Computed values

Hf₂FePd (P4/mmm) | r²SCAN | free-carrier plasma energy without interband screening 4.31 eV | lowest unscreened intraband plasma energy over electric-field directions 2.84 eV | lowest volume plasmon energy E_p 12.83 eV | −Re(ε)/Im(ε) at a wavelength of 633 nm 0.04 | solar-weighted absorptance of an optically thick sample 42 % | visible transmittance T_vis at a film thickness of 10 nm 30 %
BaMg2O3 (Immm), at 300 K | r²SCAN | cubic anharmonicity of the forces at classical thermal amplitudes as a percentage of the harmonic term 15 | four-phonon share of heat-carrying phonon scattering in per cent 7 | tunnelling contribution as a percentage of thermal conductivity 4
Y₂CuZn₃ (Pmm2) | r²SCAN | Re ε_r at 633 nm wavelength -9.9 | ε″(633 nm) 9.8
(11-2)-oriented Pb₃Os₂O₈ surface (P2/m) | r²SCAN (remark: perhaps lowered by a distortion) | E_surf 0.32 J/m²
HfMoS3Te (P3m1) | r²SCAN+D3(BJ) (remark: doubtful: two programs disagree under rVV10) | c lattice constant 13.00 Å
Mo2GaC MAX phase (P63/mmc) | r²SCAN | 1D u_rms(Mo) at 298 K 0.060 Å | 1D u_rms(Ga) at 298 K 0.083 Å | 1D u_rms(C) at 298 K 0.069 Å
orthorhombic OsP₂(101) covered by cubic VN(100) | r²SCAN+rVV10 | shortest interfacial contact distance 2.43 Å | potential step due to the interface dipole -1.52 eV
α-Ge₃N₄ | r²SCAN | Froehlich coupling parameter of the electron polaron 0.682 | electron polaron binding energy 56 meV | electron polaron effective mass 0.30 mₑ | average LO phonon energy 82 meV
ordered Ba₀.₅Ca₁.₅Ni₃Cu (R3m) | r²SCAN+rVV10 | calculated electronic band gap 0.00 eV
(100)-oriented ScNbIr₂Sb₂ surface (Pmn2₁), top layer ScNbIr₂Sb₂, then ScNbIr₂Sb₂ | r²SCAN | E_surf 1.72 J/m²
ordered Mg₀.₂₅Cd₀.₅Hg₀.₂₅Te (P3m1), P3m1 chemical order, 40% hetero-pairs | BEEF-vdW | volume per atom 36.9 Å³ per atom
cubic NaCl(100) covered by cubic SrHg(100) | r²SCAN+rVV10 | shortest interfacial contact distance 3.06 Å | potential step due to the interface dipole 1.41 eV
ordered Ba₁.₅Ca₀.₅Si (Ibam), T = 600 K | r²SCAN | lattice contribution to the thermal conductivity along a within one grain of size 100 nm 0.40 W/m-K | lattice contribution to the thermal conductivity along b within one grain of size 100 nm 0.44 W/m-K | c-axis κ_ph within one 100 nm crystallite 0.68 W/m-K
tetragonal perovskite BiCoO₃ | r²SCAN+U | total magnetic moment per atom 0.00 μB per atom
DyCoIn₅ (P4/mmm) | r²SCAN | rms thermal displacement of Dy atoms parallel to c at 298 K 0.082 Å | rms displacement of Dy perpendicular to c at 298 K 0.077 Å | rms thermal displacement of Co atoms parallel to c at 298 K 0.094 Å | rms displacement of Co perpendicular to c at 298 K 0.081 Å | rms thermal displacement of In atoms parallel to c at 298 K 0.090 Å | rms displacement of In perpendicular to c at 298 K 0.094 Å
Pt₂Sn (I4/mmm), palladium at the platinum position, site fraction 1/16 | HSE | mean density of states in a window of roughly ±0.4 eV centred on E_F 0.292 states/eV per atom
ordered Ta₀.₅Nb₀.₅RuCoPt (Pmmm), 2/2 superlattice | r²SCAN | mass density 14.63 g/cm³ | average nearest-neighbor distance 2.657 Å | cell parameter a 3.744 Å | lattice constant b 3.771 Å | c lattice constant 15.83 Å | average nearest-neighbor distance around Nb (CN = 12) 2.705 Å
trirutile ZnSb₂O₆(100) on monoclinic Ag₂SiS₃(001) | r²SCAN+rVV10 with HSE06 band edges | hole barrier from ZnSb₂O₆ into Ag₂SiS₃ -2.53 eV | electron barrier from Ag₂SiS₃ into ZnSb₂O₆ -2.23 eV
beta-ZnP₂ (P2₁/c), silicon at the phosphorus position, 4e site (0.08, 0.74, 0.89) | r²SCAN with HSE06 band edges | zero-phonon transition energy for hole capture by the q = -1 defect 0.93 eV | lattice relaxation energy for hole capture by the -1 charge state 0.13 eV | avg. phonon energy (h⁺ capture at q = -1) 33 meV | free-to-bound emission peak (radiative hole capture, initial q = -1) 0.79 eV
Sr₂TiTaO₆ (P2₁/c) | r²SCAN+U | K_0 167 GPa
zinc-blende Si₀.₅Ge₀.₅ (F-43m), complex formed by arsenic at the silicon position and phosphorus at the silicon position, chemically ordered alloy | HSE (remark: As_Si–P_Si can rearrange into a lower defect; P_Si(+1) can rearrange into a lower defect) | E_b (Fermi level at the valence band maximum, positive = bound) -0.28 eV | E_b (Fermi level in the middle of the gap, positive = bound) -0.28 eV
MgSb₄Se₇ (C2/m), hole carriers | HSE06+SOC | peak relaxation-time-normalized power factor at 300 K 23 ×10¹⁰ W/(m K² s) | peak relaxation-time-normalized power factor at 600 K 40 ×10¹⁰ W/(m K² s) | peak relaxation-time-normalized power factor at 900 K 45 ×10¹⁰ W/(m K² s)
MgScVO₄ (C2/m) | r²SCAN+U | valence-band separation E_v1 − E_v2 within the VBM spin channel 0.00 eV
PtSTe (F-43m) | GGA-PBEsol | volume per atom 24.7 Å³ per atom
EuTiO₃Cl (C2/m) | r²SCAN | DOS effective mass m_d* of the conduction band 5.4 mₑ | conduction band effective density of states N_c at 300 K 3.2e+20 per cm³ | energy distance to the next-lowest conduction band with the same spin orientation 0.00 eV | spin splitting between the conduction band edges 2.90 eV | effective mass of a hole (m*_h) 5.4 mₑ | valence band DOS mass 6.8 mₑ
ScZr₂B₆ (P6/mmm) | r²SCAN | ω_p 5.19 eV | rms band velocity at the Fermi level 8.01 ×10⁵ m/s | ρ_0λ product 14.8 ×10⁻¹⁶ Ω m² | minimum plasma frequency 4.85 eV | ω_p,max 5.35 eV | ρ × λ (best axis) 13.9 ×10⁻¹⁶ Ω m²
OsCl3F (Pmma) | r²SCAN+rVV10 | hole mass along the b-axis 1.7 mₑ | effective mass of holes in the a direction 4.1 mₑ | c-axis hole effective mass 6.5 mₑ
Ag₂RhV₂S₆ (P-1) | r²SCAN (remark: The state that began with all its spins parallel lies 96 meV per spin above this order in r2SCAN, which is far more than in the model. So its spins don't follow the model, and none of these values can be relied on) | mean V spin moment together with the spin it induces in its surroundings 1.47 Bohr magnetons
Ti₃Ir (Fm-3m) | r²SCAN | total magnetic moment per atom 0.00 μB per atom
c-BN, complex formed by sulfur at the nitrogen position and interstitial hydrogen | r²SCAN (remark: S_N–H_i(+2) is lower with its parts further apart) | metastable (2+/+) thermodynamic transition level above the valence band edge 2.04 eV
Rb₃Bi₂ScS₆ (C2/m) | r²SCAN+rVV10 shifted to the HSE06 gap | refractive index n (λ → ∞) 2.59 | optical permittivity ε_opt 6.71 | real refractive index (589 nm) 2.85 | birefringence in the long-wavelength limit 0.279 | birefringence Δn at 589 nm 0.422 | direct optical absorption onset E_onset at 1 μm⁻¹ 3.11 eV
Cs₂NaGdI₆ (Fm-3m) | r²SCAN+rVV10 shifted to the HSE06 gap | refractive index n (λ → ∞) 1.84 | optical permittivity ε_opt 3.39 | real refractive index (589 nm) 1.89 | Abbe coefficient 25 | direct optical absorption onset E_onset at 1 μm⁻¹ 4.02 eV | calculated optical absorption onset relative to E_g 0.07 eV